{"formula": "LiHfPd6 intermetallic", "sg": "P4/mmm", "xc": "r²SCAN", "energy above hull [meV/atom]": 14, "cohesive energy [eV/atom]": 4.64, "states at Fermi level [per eV per atom]": 0.83, "unenhanced Sommerfeld coefficient [mJ/(mol K²)]": 15.76, "density [g/cm³]": 11.26, "formation energy with spin-orbit coupling [eV/atom]": -0.575}